Calculated properties

- La12ZnAl3 in No. 123: r²SCAN C_abs/V of a small sphere in water (400–700 nm) 14 μm²/μm³, C_abs/V of a small sphere in water (700–1350 nm) 3.6 μm²/μm³
- PtAu5 in No. 65: r²SCAN C_abs/V of a small sphere in water (400–700 nm) 22 μm²/μm³, C_abs/V of a small sphere in water (700–1350 nm) 4.7 μm²/μm³
- Sr2Zn3In4Al in No. 115: r²SCAN C_abs/V of a small sphere in water (400–700 nm) 12 μm²/μm³, C_abs/V of a small sphere in water (700–1350 nm) 6.4 μm²/μm³
- Fe2GaSi in No. 123: r²SCAN C_abs/V of a small sphere in water (400–700 nm) 15 μm²/μm³, C_abs/V of a small sphere in water (700–1350 nm) 8.0 μm²/μm³
- Mg3TiPt4 in No. 123: r²SCAN C_abs/V of a small sphere in water (400–700 nm) 19 μm²/μm³, C_abs/V of a small sphere in water (700–1350 nm) 3.7 μm²/μm³
- Mo2Rh9Cu in No. 123: r²SCAN C_abs/V of a small sphere in water (400–700 nm) 6.2 μm²/μm³, C_abs/V of a small sphere in water (700–1350 nm) 1.9 μm²/μm³
- FePd2 in P-3m1: r²SCAN C_abs/V of a small sphere in water (400–700 nm) 14 μm²/μm³, C_abs/V of a small sphere in water (700–1350 nm) 4.7 μm²/μm³
- Y2Mg3Pd4 in No. 164: r²SCAN C_abs/V of a small sphere in water (400–700 nm) 32 μm²/μm³, C_abs/V of a small sphere in water (700–1350 nm) 5.0 μm²/μm³